Formula  Symmetry  Theory  Result
YZrGe  I4/mmm  DFT (r2SCAN)  volume of the conventional unit cell 275.2 Å³; number of formula units Z 4
LaY3Co2In2  Cm  PET-OMat-S (machine-learned potential)  volume of the conventional unit cell (Z = 2) 397.2 Å³; volume per atom 24.82 Å³
GeSiCSn  P3m1  DFT (PBEsol)  volume of the conventional unit cell (Z = 2) 152.7 Å³
Pb2SnHg2Te5  R3m  DFT (PBEsol)  volume of the conventional unit cell (hexagonal axes) 908.2 Å³; number of atoms in the cell 30; volume per atom 30.27 Å³
FeMnS3  P21/m  PET-OMat-S (machine-learned potential)  volume of the conventional unit cell (Z = 2) 154.2 Å³
ZrTa4C5  Immm  DFT (PBE)  volume of the conventional unit cell (20 atoms) 230.5 Å³
TiNbSi4  F222  DFT (PBE)  volume of the conventional unit cell (24 atoms) 347.1 Å³; volume per atom 14.46 Å³
Nb4GaTe8  F-43m  TM  volume of the conventional unit cell (Z = 4) 1371 Å³
caesium orthovanadate  Imm2  DFT (PBEsol)  volume of the conventional unit cell (16 atoms) 372.4 Å³; volume per atom 23.28 Å³
CsRb2RhO4  I-4m2  hybrid DFT (HSE06)  volume of the conventional unit cell 338.6 Å³; number of atoms in the cell 16
YbAu4  I4/m  r²SCAN+rVV10  volume of the conventional unit cell 186.6 Å³; number of atoms in the cell 10
MnFeAl4  P4/mmm  BEEF-vdW  volume of the conventional unit cell 78.31 Å³; number of formula units Z 1; volume per atom 13.05 Å³